r2SCAN run on LaPdScSe3 [P21/m] finished: mean Bader basin volume V_Bader of La = 21.4 Å3, mean Bader basin volume V_Bader of Pd = 18.9 Å3, mean Bader basin volume V_Bader of Sc = 10.8 Å3, mean Bader basin volume V_Bader of Se = 28.3 Å3
r2SCAN run on AuSnF [No. 5] finished: mean Bader basin volume V_Bader of Au = 24.8 Å3, mean Bader basin volume V_Bader of Sn = 19.1 Å3, mean Bader basin volume V_Bader of F = 15.0 Å3
r2SCAN+rVV10 run on BaZr3Se6 [No. 11] finished: mean Bader basin volume V_Bader of Ba = 25.8 Å3, mean Bader basin volume V_Bader of Zr = 14.2 Å3, mean Bader basin volume V_Bader of Se = 31.2 Å3
r2SCAN run on Cu(SO2)2(PF6)2 [No. 43] finished: mean Bader basin volume V_Bader of Cu = 9.3 Å3, mean Bader basin volume V_Bader of P = 2.2 Å3, mean Bader basin volume V_Bader of S = 14.7 Å3, mean Bader basin volume V_Bader of O = 16.8 Å3, mean Bader basin volume V_Bader of F = 14.0 Å3